cubic MnKRbF$_6$ [F$\bar{4}$3m, #216] by r2SCAN+U → conduction-band effective mass 4.10 m_e
Se2S [P21], -3.6% biaxial strain in the (001) plane, other dimensions held by rev-vdW-DF2 (remark: doubtful: it relaxed to a cell whose proportions differ from the given one's by over 8%) → conduction-band effective mass 0.30 m_e
orthorhombic CdInTlGeTe$_4$ [I222, #23] by TASK (remark: doubtful) → conduction-band effective mass 0.39 m_e
Ti2O3 [C2/m] by r2SCAN+U → conduction-band effective mass 1.70 m_e
Cs3La2TbSe6 [C2/m] by r2SCAN+rVV10 → conduction-band effective mass 0.54 m_e
tetragonal ZrAg$_4$Te$_4$ [I$\bar{4}$2m, #121] by PBEsol (remark: doubtful) → conduction-band effective mass 0.51 m_e
orthorhombic KMoO$_6$P [Fddd, #70] by r²SCAN → conduction-band effective mass 4.80 m_e
tetragonal K$_3$RbS$_2$ [P$\bar{4}$m2, #115] by r2SCAN+rVV10 → conduction-band effective mass 0.37 m_e
monoclinic Ti$_3$Bi$_3$YO$_{12}$ [Pc, #7] by r²SCAN → conduction-band effective mass 1.30 m_e
monoclinic Tb$_2$SmNa$_3$S$_6$ [C2/m, #12] by r²SCAN → conduction-band effective mass 0.55 m_e
tetragonal ZnMg$_2$AsN [P4/mmm, #123] by r²SCAN → conduction-band effective mass 0.17 m_e
rhombohedral CuLi$_3$Cl$_4$ [R3m, #160] by PBEsol → conduction-band effective mass 0.43 m_e